First-principles data

r2SCAN+rVV10 predicts that cubic caesium lithium molybdate has a net magnetic moment of 0.00 μB per formula unit. PBE+U predicts that intermetallic Gd2Cr15Fe2 [R-3m, rhombohedral] (remark: another spin order may be lower) has a magnetic moment of 18.94 μB/formula unit. r2SCAN+rVV10 predicts that BeNSY [P6_3mc, hexagonal] has a net moment per formula unit of 0.00 μB. r2SCAN+rVV10 predicts that Bi2Te3 (dibismuth tritelluride) [Fd-3m, cubic] has a net magnetic moment of 0.00 μB per formula unit. r2SCAN+rVV10 gives RbHS (rubidium bisulfide) [P2_1/m, monoclinic] a magnetic moment per formula unit of 0.00 μB. HSE06 hybrid DFT predicts that rutile germanium(IV) oxide [P4_2/mnm, tetragonal] has a total magnetization per formula unit of 0.00 Bohr magnetons. r2SCAN0 gives orthorhombic CuFe2S3 (remark: in its own antiferromagnetic order) a magnetic moment per formula unit of 0.00 μB. r2SCAN+rVV10 gives delafossite copper(I) ferrite [R-3m, rhombohedral] (remark: other calculations of this phase find no net moment) a total spin moment per formula unit of 5.00 μB. r2SCAN meta-GGA gives anticotunnite dilithium sulfide a total spin moment of 0.00 μB per formula unit. DFT (PBEsol) predicts that the strontium titanium manganese oxide Sr2TiMnO6 [Fm-3m, cubic] (remark: not the ground state) has a net magnetic moment of 3.0 μB per formula unit. r2SCAN+rVV10 predicts that the thallium chromium selenide TlCrSe2 [R-3m, rhombohedral] has a magnetic moment of 3.02 μB per formula unit. r2SCAN+U predicts that the strontium lanthanum iron oxide SrLa2Fe2O7 [I4mm, tetragonal] has a total magnetic moment per formula unit of 0.00 μB. r2SCAN meta-GGA predicts that LaCo6As4 [P-6m2] has a total spin moment of 0.00 μB/formula unit. DFT (PBE) predicts that BO4V [I4_1/amd, tetragonal] has a net magnetic moment of 0.00 μB/formula unit. r2SCAN meta-GGA gives Ti2TaSn [Fm-3m] a magnetic moment per formula unit of 0.00 μB. r2SCAN meta-GGA gives the iron nickel silicide Fe2NiSi3 [Cmmm, orthorhombic] a magnetic moment per formula unit of 1.91 μB.